Computed values

Compound; Space group; Method; Result
Ca2O5Y2; P21/m; r2SCAN meta-GGA; "cell volume V (72 atoms) 1003 Å³; volume per atom 13.93 Å³"
C5NbSi2Ti2; P3m1; DFT (PBEsol); "cell volume V (Z = 1) 120.6 Å³; volume per atom 12.06 Å³"
As2BaHf; P63/mmc; DFT (PBEsol); cell volume V (8 atoms) 202.7 Å³
Cu2MgSrZn2; P-3m1; AM05; cell volume V (6 atoms) 114.2 Å³
CdLi2Mg3Sc2Te8; C2; PET-OMat-S (machine-learned potential); "cell volume V 1105 Å³; number of atoms in the cell 32"
stannite copper zinc germanium selenide; -; r2SCAN meta-GGA; "cell volume V (Z = 2) 348.3 Å³; volume per atom 21.77 Å³"
Ag6F12Tl; R-3; r2SCAN meta-GGA; "cell volume V (hexagonal axes) 861.8 Å³; number of atoms in the cell 57; volume per atom 15.12 Å³"
MnP-type nickel monosilicide; -; DFT (PBEsol); "cell volume V 94.44 Å³; number of formula units Z 4"